crystal & space group & method & remark & result \\
\hline
Cr$_7$O$_{24}$P$_6$ & P$\bar{1}$ & r2SCANh & - & total magnetic moment 0.00 μB per formula unit \\
zirconium nitride fluoride (ZrNF) & P4/nmm & HSE06+D3 & - & magnetic moment 0.00 μB/formula unit \\
Ru$_5$Sc$_2$Si$_2$Zn & P4/mbm & r²SCAN & - & net magnetic moment 1.34 μB/formula unit \\
Al$_7$CuN$_{16}$Ti$_8$ & P$\bar{1}$ & GGA-PBEsol & - & net magnetic moment 0.00 μB per formula unit \\
Cd$_3$Hg$_2$S$_4$Se & Imm2 & r²SCAN & - & magnetic moment per formula unit 0.00 μB \\
SrLaPt8B2 & P6/mmm & r²SCAN & - & magnetic moment 0.00 μB/formula unit \\
Heusler AlMn$_2$V & Fm$\bar{3}$m & r²SCAN & doubtful & total spin moment 4.12 μB/formula unit \\
cobalt monosilicide (CoSi) & R$\bar{3}$m & MS2 & another spin order may be lower & magnetic moment per formula unit 0.93 μB \\
Cu$_2$GeSiZr$_2$ & I4mm & r²SCAN & - & total spin moment 0.00 μB/formula unit \\
La2Te & I4/mmm & r2SCAN+rVV10 & - & total spin moment per formula unit 0.00 μB \\
rutile tantalum dioxide & P4$_2$/mnm & r²SCAN & - & magnetic moment per formula unit 0.00 μB \\
Zn4Ga7O4N7HF & Pmn21 & HSE06+D3 & - & total spin moment per formula unit 0.00 μB \\
Al2Se2S & Imm2 & r²SCAN & - & total spin moment 0.00 μB per formula unit \\
Cl$_7$K & P2$_1$/m & r²SCAN & - & net moment per formula unit 0.00 μB \\
K2CuF4 & Cmce & GGA-PBE & - & net magnetic moment 1.00 μB/formula unit \\
CaRhRuZn$_3$ & P6/mmm & r²SCAN & - & net magnetic moment 0.00 μB per formula unit \\
Ti5Os & Cmmm & r²SCAN & - & net moment per formula unit 0.00 μB \\
Na2CaMnP2O8 & P-3m1 & HSE06 & another spin order may be lower & magnetic moment 5.00 μB per formula unit \\
Bi2MgO6 & P42/mnm & r²SCAN & - & total spin moment per formula unit 0.00 μB \\
Fe$_2$Ni$_9$Pt & P4/mmm & GGA-PBE & another spin order may be lower & total spin moment per formula unit 11.30 μB \\
Cu3AlO2 & P-3m1 & rev-vdW-DF2 & - & net magnetic moment 0.00 μB per formula unit \\
SrCaAt4 & P2/m & r2SCAN+rVV10 & - & magnetic moment 0.00 μB/formula unit \\
Cl$_6$H$_8$N$_2$Ru & I4/mmm & r2SCAN+rVV10 & - & net magnetic moment 0.00 μB per formula unit \\
IrO$_8$Ru$_2$V & Pm & LDA & - & total spin moment 0.33 μB/formula unit \\
BaIn4P & Cmcm & r²SCAN & - & magnetic moment 0.00 μB per formula unit \\
Fe$_3$InPbSn & Amm2 & GGA-PBEsol & another spin order may be lower & magnetic moment per formula unit 5.49 μB \\
MgMnAlS4 & Imma & r²SCAN & - & magnetic moment per formula unit 4.00 μB \\
BiInO$_4$ & P2/c & r²SCAN & - & total magnetic moment per formula unit 0.00 μB \\
SmGd2AlN & P4/mmm & LDA (VWN) & another spin order may be lower & total magnetic moment per formula unit 20.09 μB \\
NaBi2OS2Cl & P4/nmm & r2SCAN+rVV10 & - & magnetic moment 0.00 μB/formula unit \\
orthorhombic copper germanate & - & SCAN+rVV10 & not the ground state & net magnetic moment 1.0 μB/formula unit \\
AgAsBr$_5$Ca$_2$Y & P3m1 & r2SCAN+rVV10 & - & magnetic moment 0.00 μB per formula unit \\